DFT results

## Fe₂MgO₄ (Fd3̄m, #227), temperature: 300
Boltzmann equation in PET-OMat, on a structure that the potential relaxed and DFT didn't results
κ_C/(κ_P + κ_C) at 300 K (phonon BTE, ML potential): 3.41 %
Γ_4ph/Γ_total of heat-carrying modes (300 K, BTE, ML potential): 2.9 %
MLIP-BTE mean free path Λ_50 at 50% thermal conductivity accumulation at 300 K: 95.6 nm
κ_L along a at 300 K (MLIP, BTE): 19.60 W/m·K
bb component of the lattice thermal conductivity tensor at 300 K (BTE with MLIP force constants): 19.60 W/m·K
κ_L,c(300 K) from MLIP + phonon BTE: 19.60 W/m·K